Cr2TiS4 (space group Cm) / r2SCAN / B/G ratio 1.53 / longitudinal sound velocity v_L 5.86 km s⁻¹ / shear sound velocity 3.46 km s⁻¹ / average sound speed v_avg 3.83 km s⁻¹ / Debye temperature (Θ_D) 444 K / κ_L,min 1.1 W/mK
monoclinic Sb3AsTe3 (space group P21/m, No. 11) / r2SCAN+rVV10 / shear modulus μ 16.5 GPa / modulus of elasticity 41 GPa
cubic LiEu2(CN2)I3 (space group Fd-3m, No. 227), T = 300 K / r2SCAN / phononic part of the thermal conductivity 0.71 W/mK / k_L (no isotope scattering) 0.71 W/mK / lattice thermal conductivity κ_L for 100 nm grains 0.63 W/mK / phonon thermal diffusivity 0.49 mm²/s / C_V/V 1.45 MJ/(m³ K) / heat-capacity-weighted anharmonic phonon linewidth as a percentage of frequency 6.4
orthorhombic C6H12CuN2O8 (space group Fdd2, No. 43) / r2SCAN+rVV10 / shear modulus μ 12.8 GPa / modulus of elasticity 33.3 GPa / transverse contraction ratio 0.30 / density ρ 2.04 g cm⁻³ / B 26.5 GPa / universal anisotropy index (5G_V/G_R + K_V/K_R − 6) 0.99
orthorhombic SrRh2Ge (space group Cmcm, No. 63) / r2SCAN / N_4d(E_F) of Sr in states/(eV·Sr atom) 0.12 / N_4d(E_F) of Rh in states/(eV·Rh atom) 0.24 / N_4s(E_F) of Ge in states/(eV·Ge atom) 0.032 / N_4p(E_F) of Ge in states/(eV·Ge atom) 0.14
USb2O6 (space group C2/m), at 300 K / r2SCAN+rVV10 / median group speed of heat-carrying modes in the direction of poorest heat conduction 1.4 km s⁻¹ / median lifetime of heat-carrying phonons along the direction of lowest thermal conductivity 22 ps
tetragonal FePdO4 (space group I41md, No. 109) / HSE06 / magnitude of the largest Fe magnetic moment within atomic spheres 3.51 Bohr magnetons
monoclinic La4GeSbSe2 (space group P2/m, No. 10) / r2SCAN+rVV10 / real relative permittivity (n² − k²) at 633 nm 6.2 / optical dielectric constant (imaginary part, 633 nm) 6.7
I4/mmm In(110) deposited on P21/m HfS3(001) / r2SCAN+rVV10 with HSE06 band edges (remark: this method failed a lab check: a barrier's change between two metals on one substrate) / E_c − E_F at the interface 0.431 eV / E_F − E_v at the interface 1.51 eV
GeSc2STe3 (space group R3m) / r2SCAN+rVV10 / formation energy from the elements -1.18 eV atom⁻¹
rutile tin dioxide, substitutional silicon impurity at the tin site (Si_{Sn}) / DD-RSH-CAM / zero-phonon line energy E_ZPL for capture of an electron by the defect with charge +1 2.30 eV / reorganisation energy λ for electron capture by a centre of charge +1 1.42 eV / average phonon energy ⟨ħω⟩ for electron trapping at a defect of charge +1 58 meV / lower limit on the Huang–Rhys factor for electron capture by a center of charge +1 24.6 / classical nonradiative multiphonon (NMP) barrier for electron capture in charge state +1 0.14 eV / PL peak position for radiative electron capture by the +1 charge state 0.88 eV
tetragonal Ba2AgTeO6 (space group I4/m, No. 87) / r2SCAN / 5p orbital population per Te atom (occupied states) 1.2 / normalized first moment of the occupied Te 5p projected density of states about the VBM -5.38 eV / 2p orbital population per O atom (occupied states) 5.2 / normalized first moment of the occupied O 2p projected density of states about the VBM -2.25 eV
orthorhombic RhPt3Ga (space group Cmcm, No. 63) / r2SCAN / bare plasma frequency ω_pl 3.82 eV / root mean square (RMS) electron velocity on the Fermi surface 3.24 ×10⁵ m/s / electrical resistivity times electron MFP 12.3 ×10⁻¹⁶ Ω m² / smallest intraband plasma frequency 1.88 eV / max. plasma freq. 4.50 eV / resistivity–mean free path product along the best axis 8.63 ×10⁻¹⁶ Ω m²
tetragonal Ba2Pd3PtSb4 (space group P-4m2, No. 115) / r2SCAN / real relative permittivity (n² − k²) at 633 nm -3.4 / optical dielectric constant (imaginary part, 633 nm) 9.2
hexagonal TiNbVB6 (space group P-6m2, No. 187), spin-orbit: if heavy / phonons alone in r2SCAN, at 300 K / phonon contribution to the electrical resistivity at 300 K at the r2SCAN level, with any spin-orbit coupling (SOC) correction included 9.26 μΩ·cm / electron MFP at 300 K (r²SCAN, incl. SOC correction if any) 10.3 nm
SrTiO3 (space group Imma), F on O's site, site 8g at 0.25 0.51 0.25, in the growth that favours it most / r2SCAN with HSE06 band edges (remark: By its imaginary polar vibration the perfect crystal would distort at 0 K, and these numbers are for the undistorted form) / formation energy with the Fermi level at midgap -1.55 eV
monoclinic In2AlTeSe2 (space group Cm, No. 8), -3% (001) biaxial strain, out-of-plane dimension fixed / PET-OMAD-S+D3(BJ) (machine-learned potential) / strain energy per atom 16.03 meV per atom / average of the two in-plane principal stresses (tension taken as positive) -3.288 GPa
tetragonal Tl2MnSnTe4 (space group I-42m, No. 121) / PBEsol+DMFT / maximum dynamically screened moment of a d shell in the paramagnetic state 4.811 Bohr magnetons / max. instantaneous d moment 4.832 Bohr magnetons
triclinic Mg4ZrN4 (space group P-1, No. 2), zirconium vacancy defect (Vac_{Zr}) / r2SCAN with HSE06 band edges (remark: further charges may be stable) / ZPL for capture of a valence-band hole (initial charge state +1) 1.34 eV / Franck-Condon shift d_FC for capture of a hole by a center of charge +1 0.49 eV / luminescence peak if a centre of charge +1 captures a hole radiatively 0.85 eV / photoluminescence linewidth at 300 K for recombination of a valence-band hole with the defect in charge state +1 0.45 eV
rhombohedral TiP2Se6 (space group R3, No. 146) / r2SCAN+rVV10 and r2SCAN (remark: signs depend on the cell's orientation) / piezoelectric constant d11 -0.1 pC/N / piezoelectric constant d14 2.5 pC/N / piezoelectric constant d15 4.6 pC/N / piezoelectric constant d22 1.5 pC/N / piezoelectric constant d31 0.0 pC/N / piezoelectric constant d33 -0.5 pC/N
orthorhombic Li2BeSiO4 (lithium beryllium silicate) (space group C2221, No. 20) / r2SCAN / highest polar LO phonon frequency 1079 1/cm
rhombohedral ScHf2NbCo8 (space group R3m, No. 160), (11-20) slab / r2SCAN / surface energy per unit area 2.51 J m⁻²
triclinic InAsO4·H2O (space group P-1, No. 2), T = 300 K / r2SCAN / C_V/V 2.40 MJ/(m³ K)
triclinic Rb4PdSi2O7 (space group P-1, No. 2) / r2SCAN / mean atomic volume 18.9 Å^3/atom